## Ni2PdP [Cmcm]
DFT-r2SCAN results
resistivity times mean free path along worst axis: 17.2 ×10⁻¹⁶ Ω m²

## Cu4Mg3Y2 [C2/m, monoclinic]
DFT-r2SCAN results
width of hyperbolic range: 0.00 eV
mean interband ε2 from 800 to 2500 nm: 41

## Ag2La4N [I4/mmm, tetragonal]
DFT-r2SCAN results
permittivity at 633 nm (ε1): -4.2
permittivity at 633 nm (ε2): 15

## alpha-quartz O2Si [P3221, trigonal], C_O-Mg_Si complex
DFT-HSE06 results
remark: C_O–Mg_Si(-4) may not be converged
binding energy (positive if they attract) (Fermi level at the conduction band's bottom): -3.93 eV